triclinic AgBa₂C (P-1, triclinic) by r2SCAN → cell volume (48 atoms) 1600 Å³
trigonal ZnCd₂Se₃ (P3m1, trigonal) by r2SCAN → cell volume (12 atoms) 319.6 Å³
rhombohedral CuCs₄P₂ (R-3m, rhombohedral) by r2SCAN+rVV10 → cell volume (hexagonal axes) 852.6 Å³, number of formula units Z 3
hexagonal AlV₂Ti₂N₃ (P6₃mc, hexagonal) by PET-OMAD-S (machine-learned potential) → cell volume 167.6 Å³, number of atoms in the cell 16, volume per atom 10.47 Å³
BC8 C by PET-OMat-S (machine-learned potential) → cell volume 90.15 Å³, number of atoms in the cell 16
NaCoNi2O6 (C2/m) by HSE06 → cell volume 225.0 Å³, number of atoms in the cell 20, volume per atom 11.25 Å³
Heusler InHfPd₂ by r2SCAN0 → cell volume 277.6 Å³, number of atoms in the cell 16
orthorhombic Ir₃Rh₂Cr₃ (Immm, orthorhombic) by r2SCAN → cell volume (16 atoms) 218.4 Å³